Simulation summary

r2SCAN+rVV10 predicts that Rb2Li2NpTe4 [C2/m] has a distance to the next valence band of its spin of 0.03 eV.
r2SCAN+rVV10 predicts that Cr2TaSe6 [C2/m] has a shear modulus of 16.9 GPa, a Young's modulus of 43.9 GPa, a Poisson ratio of 0.30, a density of 6.36 g/cm³, a hydrostatic bulk modulus of 32.6 GPa and a universal anisotropy index of 4.8.
r²SCAN predicts that LaFeRu [Imma] has an electrons per atom (filled shells, Ru 4d) of 7.4 and a band centre from the Fermi level (filled shells, Ru 4d) of -1.89 eV.
HSE predicts that alpha-cadmium(II) sulfate has an electronic permittivity of 2.85, a refractive index of 1.69, a birefringence of 0.010, a reflectance below the gap of 0.066 and an electronic polarisability of 6.70 Å³ per formula unit.
SG4 gives Pb2AuI7 [P-1] (remark: doubtful) a mean electron effective mass of 0.46 electron masses.
r²SCAN gives Sr8Pt2Au [C2/m] a computed band gap of 0.0 eV.
r²SCAN gives SrPt4Ge2 [P42/mnm] a unscreened plasma energy of free electrons of 3.82 eV, a least unscreened plasma energy over polarisations of 2.85 eV, a lowest plasmon of 14.37 eV, a plasmonic quality −ε1/ε2 at 633 nm of 0.07, a sunlight absorbed by an opaque piece of 42 % and a daylight through a 10 nm film of 22 %.
r²SCAN gives a nitrogen–scandium defect pair (N_O–Sc_Zr) in monoclinic zirconium oxide (remark: the host may rearrange around N_O–Sc_Zr(+3)) a transition level above valence band (+3/+2) of 0.84 eV.
r2SCAN with hybrid band edges predicts that the a-Mg0.9La0.1O0.64N0.27/4H-SiC interface (remark: a learned potential made the glass) has a hole barrier of 1.252 eV.
r2SCAN+D4 predicts that CaCdSi2N4 [I-4] has a volume of 12 Å³ per atom.
HSE predicts that the (0 0 1) face of sarabauite CaSb10O10S6 (outermost layer O, subsurface S, from the bulk band edges) has a surface electron affinity of 3.7 eV.
r²SCAN gives B on C's site next to a vacancy of Si in 3C-SiC [F-43m] (remark: B_C–v_Si(+1) can rearrange into a lower defect; v_Si can rearrange into a lower defect) a binding energy (positive if they attract) (B_C(+1) + v_Si(0) → B_C–v_Si(+1)) of 1.67 eV.
r2SCAN+U predicts that Li3MnSbO6 [C2] has a volume of 10 Å³ per atom.
r2SCAN+rVV10 gives Ba2HgS3 [Pnma] a vibrational free energy (50 K) of 25 meV/atom, a vibrational free energy (100 K) of 19 meV/atom, a vibrational free energy (200 K) of -6 meV/atom, a vibrational free energy (298 K) of -42 meV/atom, a vibrational free energy (600 K) of -196 meV/atom and a vibrational free energy (1000 K) of -460 meV/atom.
r²SCAN predicts that Ba(BrO3)2·H2O [C2/c] has a quadrupole coupling size (H) of 0.267 MHz, a highest NQR line (H) of 0.208 MHz, a field gradient Vzz (Br) of -45.9 ×10²¹ V/m², a field gradient's asymmetry (Br) of 0.03, a quadrupole coupling size (Br) of 343 MHz and a highest NQR line (Br) of 171 MHz.
r2SCAN+rVV10 predicts that ordered Cs0.5Rb1.5CuAs [Pm] has an elastic constant (C11) of 34.9 GPa, an elastic constant (C12) of 11.7 GPa, an elastic constant (C13) of 22.3 GPa, an elastic constant (C22) of 30.6 GPa, an elastic constant (C23) of 18.3 GPa and an elastic constant (C33) of 27.7 GPa.
r²SCAN predicts that Li3SrCuN2 [I41md] has an energy above hull of 18 meV/atom, a cohesive energy of 3.35 eV/atom and a density of 3.52 g/cm³.
PET-OMat-S (machine-learned potential) predicts that Ge4C [R3m] has a lowest optical phonon at the zone centre (negative if imaginary) of 48.03 cm⁻¹.
r2SCAN+rVV10 predicts that SnSb (tin antimonide) [I4mm] has a reflectance (450 nm) of 72 %, a reflectance (550 nm) of 70 %, a reflectance (633 nm) of 70 % and a reflectance (650 nm) of 69 %.
r²SCAN predicts that the 119Sn Mössbauer spectrum of Y4GaSnN [Cmcm] has an isomer shift against CaSnO3 or SnO2 (Sn) of 1.73 mm/s, a quadrupole splitting (Sn) of 0.53 mm/s, a field gradient Vzz (Sn) of -6.37 ×10²¹ V/m² and a field gradient's asymmetry (Sn) of 0.01.
GGA-PBEsol gives PbMgSn2S4 [Cmmm] a shear modulus (Hill average) of 30.33 GPa, a Young's modulus (Hill average) of 78.55 GPa, a Poisson's ratio (Hill average) of 0.295, a longitudinal speed of sound in a polycrystal of 4.363 km/s, a transverse speed of sound in a polycrystal of 2.353 km/s and an elastic Debye temperature of 276.5 K.
r2SCAN+rVV10 gives Na2NpSnSe4 [P2/m] a distance to the next valence band of its spin of 0.07 eV.
r²SCAN predicts that DyNi4As3 [P4/mmm] has a density of 8.71 g/cm³, an energy above competing phases of 81 meV/atom and a states at Fermi level of 0.58 per eV per atom.
GGA-PBEsol gives ordered AlAs0.8Sb0.2 [I-4m2] (remark: doubtful) a static dielectric constant of 12.